DFT results

P-62m TaN(11-20) with a P42/mnm RuO2(110) overlayer
functional: r2SCAN+rVV10
shortest film–substrate distance: 1.93 Å

tetragonal In2HgSrGe in I4mm
functional: LDA
calculated band gap E_g: 0.00 eV

monoclinic VAl3O6 in C2
functional: r2SCAN+U
K_0: 196 GPa

Ti2AgC in R-3m
functional: r²SCAN
unscreened Drude plasma energy: 3.17 eV
lowest bare plasma energy over all polarisations: 2.25 eV
lowest plasmon excitation energy: 11.68 eV
plasmonic quality factor −ε_1/ε_2 at 633 nm: 0.21
solar absorptance of an opaque sample: 44 %
visible light transmittance of a 10 nm film: 40 %

CaYRh4Sn2 in P-6m2
functional: r²SCAN
avg. Bader vol. (Ca): 13.4 Å3
avg. Bader vol. (Y): 14.7 Å3
avg. Bader vol. (Rh): 21.8 Å3
avg. Bader vol. (Sn): 21.3 Å3

tetragonal PbRb in I41/acd
functional: r²SCAN
stiffness matrix element C11: 18.1 GPa
stiffness matrix element C12: 8.3 GPa
stiffness matrix element C13: 7.2 GPa
stiffness matrix element C33: 23.5 GPa
stiffness matrix element C44: 7.6 GPa
stiffness matrix element C66: 8.0 GPa

orthorhombic PtGeAs in Pbca
functional: r²SCAN
formation energy relative to the convex hull: 0.0 meV/atom
cohesive energy per atom: 4.61 eV/atom
ρ_calc: 10.54 g/cm³
heat of formation with spin-orbit effects included: -0.460 eV/atom

trigonal BiInAu in P3m1
functional: MACE-MPA-0 (machine-learned potential)
formation enthalpy: -0.13 eV/atom

Mo5SiP4 in P-6m2, spin-orbit: if heavy
functional: r²SCAN
electrical resistivity of a square nanowire 8 nm wide at 300 K (r2SCAN, with any SOC correction): 20.6 μΩ cm

rhombohedral Mn3GeBr8 in R-3m
functional: r2SCAN+U+rVV10
Pugh's ductility index (B/G): 1.90
speed of longitudinal sound waves: 2.86 km/s
transverse acoustic velocity: 1.59 km/s
average sound velocity: 1.77 km/s
Debye characteristic temperature: 175 K
minimum lattice thermal conductivity: 0.37 W m⁻¹ K⁻¹

tetragonal SnZrSc2 in P4/mmm
functional: r²SCAN
d(log moment)/d(log volume): 1.90
bulk modulus: 77.6 GPa

triclinic CuCs4Ge2O7 in P-1
functional: r2SCAN+U
mean atomic volume: 22.1 Å³ per atom

orthorhombic Ga2Zn4Sr in Cmmm
functional: r²SCAN
Zn–Ga nearest-neighbor distance: 2.55 Å
Sr–Ga nearest-neighbor distance: 3.27 Å

triclinic Al2HgTe3Se in P1
functional: r2SCAN+rVV10
Al–Se nearest-neighbor distance: 2.40 Å
Al–Te nearest-neighbor distance: 2.63 Å
Hg–Se nearest-neighbor distance: 2.76 Å

hexagonal WNb4C2N3 in P-6m2
functional: r²SCAN
mean atomic volume: 10.9 Å³ per atom

rock-salt lanthanum monosulfide in Fm-3m
functional: r2SCAN+rVV10
plasma frequency: 5.98 eV
Fermi velocity v_F (rms): 7.71 ×10⁵ m/s
ρλ: 11.3 ×10⁻¹⁶ Ω m²

TlNF in P21/c
functional: r2SCAN+rVV10
EFG V_zz (Tl): -14.6 ×10²¹ V/m²
EFG asymmetry parameter η at the Tl site: 0.01
EFG V_zz (N): -11.4 ×10²¹ V/m²
EFG asymmetry parameter η at the N site: 0.01
unsigned quadrupole coupling constant (QCC) of N: 5.64 MHz
highest-frequency N NQR line: 4.24 MHz

monoclinic UPb2TeO8 in P21/c
functional: r²SCAN
number of electrons in occupied 5f states per U atom: 2.5
DOS-weighted average of E − E_VBM over occupied U 5f states: -2.10 eV
number of electrons in occupied 5s states per Te atom: 0.7
DOS-weighted average of E − E_VBM over occupied Te 5s states: -9.37 eV
number of electrons in occupied 5p states per Te atom: 1.2
DOS-weighted average of E − E_VBM over occupied Te 5p states: -5.33 eV

triclinic Pd3CoBi2O8 in P-1
functional: r2SCAN+U
absorptive part of the interband relative permittivity at 0.5 eV: 5.2
absorptive part of the interband relative permittivity at 0.75 eV: 2.0
absorptive part of the interband relative permittivity at 1 eV: 1.1
absorptive part of the interband relative permittivity at 1.25 eV: 1.3
absorptive part of the interband relative permittivity at 1.5 eV: 1.8
absorptive part of the interband relative permittivity at 2 eV: 3.3

monoclinic magnesium metagermanate in P21/m, free carriers (electrons)
functional: HSE06 with spin–orbit coupling
S (900 K, doping 1e+18 cm⁻³): -518 uV/K
S (900 K, doping 1e+19 cm⁻³): -322 uV/K
S (900 K, doping 1e+20 cm⁻³): -143 uV/K

tetragonal Ga2InZn2(001) in I4/mmm, Zn termination above 2 Ga
functional: r²SCAN
work function φ: 3.69 eV

orthorhombic IrRh3V4 in Pmc21
functional: r²SCAN
calculated SOC-corrected band gap: 0.00 eV

RbNaSn2As2 in P3m1
functional: r2SCAN with spin–orbit coupling
spin-splitting energy ΔE (VB): 48 meV
conduction band spin-splitting energy: 9 meV
k-linear conduction-band spin-splitting coefficient: 0.58 eV Å

KGdFeO3 in Cmcm
functional: r2SCAN+U shifted to the HSE06 gap
calculated excess of the optical onset over the energy gap: 0.85 eV
lowest photon energy with direct absorption coefficient α_dir ≥ 10 μm⁻¹: 4.52 eV
direct absorption coefficient at 589 nm: 0.00 per μm
ideal PCE at 0.5 μm absorber thickness (direct transitions only): 3.2 %

cubic gallium antimonide, vacancy–gallium complex (V_Sb–Ga_Sb)
functional: HSE06
remark: Ga_Sb–v_Sb(-3) can rearrange into a lower defect; the host may rearrange around Ga_Sb–v_Sb(-3); Ga_Sb–v_Sb can rearrange into a lower defect
M_tot (q = -3): 0 Bohr magnetons

rhombohedral Bi2Se2S in R-3m, hole carriers
functional: HSE06 with spin–orbit coupling
max. power factor/τ (Seebeck magnitude ≥ 100 μV/K, T = 300 K): 1.9 ×10¹⁰ W/(m K² s)

trigonal Sn2Sb2Te5 in P-3m1, hole carriers
functional: HSE06 with spin–orbit coupling
S (600 K, doping 1e+18 cm⁻³): 208 uV/K
S (600 K, doping 1e+19 cm⁻³): 331 uV/K
S (600 K, doping 1e+20 cm⁻³): 197 uV/K

L21 AlVCo2
functional: r²SCAN
remark: metallic, and in good metals electrons carry most of the heat
electronic thermal conductivity at 300 K from the Wiedemann–Franz law (PBEsol): 49 W m⁻¹ K⁻¹
Pugh's ductility index (B/G): 1.69
speed of longitudinal sound waves: 7.29 km/s
transverse acoustic velocity: 4.19 km/s
average sound velocity: 4.65 km/s
Debye characteristic temperature: 610 K
minimum lattice thermal conductivity: 1.7 W m⁻¹ K⁻¹

cubic Pd7Sr in Fm-3m, in the CaPd7 lattice
functional: r²SCAN
mean NN distance: 2.815 Å
average of the 12 shortest interatomic distances from the Sr site: 2.815 Å

rhombohedral AlNb2TiC3 in R3m
functional: MACE-MPA-0 (machine-learned potential)
lowest zone-center optical phonon frequency (negative if imaginary): 76.33 cm⁻¹

orthorhombic InPt2Zn in Pmm2
functional: r²SCAN
lowest zone-center optical phonon frequency (negative if imaginary): 42.70 cm⁻¹

CrMoS4 in P-6m2, at 600 K
functional: r2SCAN+rVV10
3rd-order/2nd-order force ratio in percent for thermal displacements with classical statistics: 17
Γ_4ph as a percentage of Γ_total for heat-carrying phonons: 6
coherences' conductivity κ_C as a percentage of total lattice thermal conductivity: 0.00